[r²SCAN+U] Rb3Ag2CrF9 in P-3m1: electrons per atom (filled shells, F 2p) = 5.7, band centre from the Fermi level (filled shells, F 2p) = -4.23 eV
[r2SCAN] trigonal Ba₃In₂TeO₉ in P-3m1, #164: electrons per atom (filled shells, Ba 5p) = 5.9, band centre from the valence band top (filled shells, Ba 5p) = -10.78 eV, electrons per atom (filled shells, In 5s) = 0.5, band centre from the valence band top (filled shells, In 5s) = -5.43 eV, electrons per atom (filled shells, In 5p) = 0.7, band centre from the valence band top (filled shells, In 5p) = -3.67 eV
[r2SCAN] orthorhombic Zr₃Mn₂Ga₆ in Pmmn, #59: electrons per atom (filled shells, Zr 4d) = 3.2, band centre from the Fermi level (filled shells, Zr 4d) = -2.10 eV, electrons per atom (filled shells, Mn 3d) = 5.6, band centre from the Fermi level (filled shells, Mn 3d) = -2.84 eV, electrons per atom (filled shells, Ga 4s) = 1.1, band centre from the Fermi level (filled shells, Ga 4s) = -6.72 eV
[r2SCAN] tetragonal Ag₄TiS₄ in I-42m, #121: electrons per atom (filled shells, Ag 4d) = 9.8, band centre from the valence band top (filled shells, Ag 4d) = -3.56 eV, electrons per atom (filled shells, Ti 3d) = 2.8, band centre from the valence band top (filled shells, Ti 3d) = -2.84 eV, electrons per atom (filled shells, S 3p) = 4.8, band centre from the valence band top (filled shells, S 3p) = -3.28 eV
[r2SCAN] rhombohedral Sc₄RhPd₂Zn in R-3m, #166: electrons per atom (filled shells, Sc 3d) = 1.8, band centre from the Fermi level (filled shells, Sc 3d) = -2.26 eV, electrons per atom (filled shells, Rh 4d) = 8.4, band centre from the Fermi level (filled shells, Rh 4d) = -2.76 eV, electrons per atom (filled shells, Pd 4d) = 9.3, band centre from the Fermi level (filled shells, Pd 4d) = -3.73 eV
[r2SCAN] Hf2Pd5Pt in Pbam: electrons per atom (filled shells, Hf 5d) = 2.7, band centre from the Fermi level (filled shells, Hf 5d) = -4.40 eV, electrons per atom (filled shells, Pd 4d) = 9.2, band centre from the Fermi level (filled shells, Pd 4d) = -4.29 eV, electrons per atom (filled shells, Pt 5d) = 9.0, band centre from the Fermi level (filled shells, Pt 5d) = -4.56 eV
[r2SCAN] monoclinic Pd₈PTe₂ in C2/m, #12: electrons per atom (filled shells, Te 5p) = 4.0, band centre from the Fermi level (filled shells, Te 5p) = -5.08 eV
[r²SCAN+U] monoclinic Tl₂Mn₃F₈ in C2/m, #12: electrons per atom (filled shells, F 2p) = 5.7, band centre from the valence band top (filled shells, F 2p) = -4.49 eV